orthorhombic Cu3Sn(001) grown on tetragonal BaWO4(001); r²SCAN+rVV10; shortest distance across 2.36 Å; interface dipole 0.947 eV
rhombohedral Mg3In2S6 (space group R3, No. 146); r²SCAN and r²SCAN+rVV10 (remark: signs depend on the cell's orientation); ions' part of the Pockels coefficient (r13) 1.17 pm/V; ions' part of the Pockels coefficient (r11) -0.33 pm/V; ions' part of the Pockels coefficient (r33) 0.33 pm/V; ions' part of the Pockels coefficient (r51) 0.13 pm/V; ions' part of the Pockels coefficient (r22) -0.11 pm/V; ions' part of the Pockels coefficient (r41) 0.08 pm/V
orthorhombic ZnVS3 (space group C2221, No. 20); r²SCAN+rVV10; largest atomic moment 1.10 μB; magnetisation 0.00 T; lead of parallel spins over the best other order -15 meV per magnetic atom
rhombohedral NdAu3Al7 (space group R-3c, No. 167), (10-11) surface plane, AuAl termination above Nd and, on the other side, Al termination above Al, AuAl and Al; r²SCAN; mean surface energy 1.36 J/m²; mean tensile surface stress averaged over directions 0.5 N/m
Rb3LaCe2Se6 (space group C2/m); r²SCAN+rVV10 shifted to the HSE06 gap; onset of direct absorption at 1 per μm 3.24 eV; theoretical onset above band gap 0.22 eV; onset of direct absorption at 10 per μm 5.08 eV; direct absorption at 589 nm 0.00 per μm; efficiency of an ideal solar cell 0.5 μm thick by direct absorption 1.4 %
orthorhombic HoPdGa2 (space group Cmcm, No. 63); r²SCAN; unscreened plasma energy of free electrons 4.47 eV; least unscreened plasma energy over polarisations 4.37 eV; lowest plasmon 14.18 eV; plasmonic quality −ε1/ε2 at 633 nm 0.10; sunlight absorbed by an opaque piece 43 %; daylight through a 10 nm film 27 %
hexagonal Ru2B3 (space group P63/mmc, No. 194), Au atom occupying a Ru lattice site (Au_Ru), 1-in-16 replacement; r²SCAN; lattice constant a 2.934 Å; lattice constant c 12.74 Å; mean distance from the doped site to its 7 nearest neighbours 2.278 Å; change in volume per atom 1.548 %
orthorhombic BaMg2O3 (space group Immm, No. 71), interstitial C atom (C_i); r²SCAN, against HSE06's band edges; defect's donor level, below the conduction-band bottom 2.40 eV; defect's acceptor level, above the valence-band top 3.83 eV; defect's deepest level, from the nearer band edge 2.30 eV